Calculated properties

compound  space group  functional  remark  result
SrTi₂GeO₆  #123  GGA-PBEsol  -  conventional cell volume 115.5 Å³; number of formula units Z 1; volume per atom 11.55 Å³
Rb₃Na₂I₅  #71  r2SCAN meta-GGA  -  volume of the conventional unit cell 836.5 Å³; number of formula units Z 2
La₄Ni₂Zn₂BC  #139  AM05  -  unit-cell volume (20 atoms) 420.2 Å³; volume per atom 21.01 Å³
Y₈Pt₃PTe₄  #166  r2SCAN+rVV10  -  unit cell volume (hexagonal axes) 1277 Å³; number of atoms in the cell 48
RbCs₃KF₅  #8  r2SCAN meta-GGA  -  cell volume 489.0 Å³; number of formula units Z 2
Au₁₃Al₂  #2  r2SCAN meta-GGA  -  cell volume (Z = 1) 259.3 Å³
V3Ag  Cmmm  DFT-LDA  -  unit cell volume 108.0 Å³; number of formula units Z 2
RuPt₄  #87  SevenNet-l3i5 (machine-learned potential)  -  unit cell volume 152.3 Å³; number of atoms in the cell 10
Sc₃AlTe₆  #148  GGA-PBEsol  -  volume of the conventional unit cell (hexagonal axes, 30 atoms) 825.9 Å³; volume per atom 27.53 Å³
La₆Mn₂InGaS₁₄  #143  GGA-PBEsol  not the ground state  cell volume 537.8 Å³; number of atoms in the cell 24; volume per atom 22.41 Å³
WMoIrCo  Pmmm  HISS  -  cell volume V (Z = 1) 54.24 Å³
TiRhAs  F-43m  r2SCAN meta-GGA  -  unit-cell volume (12 atoms) 200.8 Å³; volume per atom 16.73 Å³
xenotime YPO₄  -  GGA-PBEsol  -  cell volume (24 atoms) 284.6 Å³; volume per atom 11.86 Å³
NbReMo2Se8  Pmm2  HSE06+D3(BJ)  -  cell volume V 224.5 Å³; number of atoms in the cell 12
Ce2Y2O7  Fd-3m  r2SCAN+rVV10  -  volume of the unit cell 1236 Å³; number of atoms in the cell 88; volume per atom 14.04 Å³
Pb₅SnTe₆  #12  MACE-MPA-0 (machine-learned potential)  -  unit cell volume (24 atoms) 839.2 Å³; volume per atom 34.97 Å³
LaMn₄Th₃N₈  #123  r2SCAN meta-GGA  -  unit-cell volume 210.7 Å³; number of formula units Z 1; volume per atom 13.17 Å³
Ti₃CoPd₂Ge₃  #38  PET-OMat-S (machine-learned potential)  -  volume of the unit cell (Z = 2) 273.1 Å³
CuBSeS  #9  r2SCANh  -  conventional cell volume 246.4 Å³; number of formula units Z 4
YAl₃N₄  #160  r2SCAN meta-GGA  -  cell volume (hexagonal axes, 24 atoms) 291.7 Å³
Ni₂Co₅CuAl₈  #38  GGA-PBEsol  -  volume of the unit cell (32 atoms) 370.8 Å³
Sr₃MgIn₂  #10  HSE03  -  unit cell volume (Z = 1) 208.5 Å³
SrHfN₂  #129  r2SCAN meta-GGA  -  unit-cell volume 133.3 Å³; number of atoms in the cell 8
Mn₂Si₂O₇  #8  r2SCAN+U+rVV10  -  conventional cell volume (Z = 2) 241.1 Å³; volume per atom 10.96 Å³
Zr₃Ni₆Ge₅  #59  r2SCAN meta-GGA  -  unit cell volume 402.1 Å³; number of formula units Z 2
AlB2-type ZrB₂  -  r2SCAN meta-GGA  -  unit cell volume (Z = 1) 30.85 Å³
CaGdPTe  R3m  HSE12  -  cell volume (hexagonal axes, 12 atoms) 333.6 Å³
CsK₂Au₃S₃  #63  r2SCAN+rVV10  -  volume of the conventional unit cell 1027 Å³; number of atoms in the cell 36; volume per atom 28.53 Å³
KLiF₂  #122  r2SCAN meta-GGA  -  volume of the conventional unit cell 220.6 Å³; number of atoms in the cell 16; volume per atom 13.79 Å³
KAsSe₂  #9  r2SCAN meta-GGA  -  unit cell volume 1024 Å³; number of formula units Z 8; volume per atom 31.99 Å³
IrRh₅Si₄  #12  GGA-PBEsol  -  cell volume V (20 atoms) 274.7 Å³; volume per atom 13.74 Å³
MgPtIn  #216  r2SCAN meta-GGA  -  cell volume 252.4 Å³; number of formula units Z 4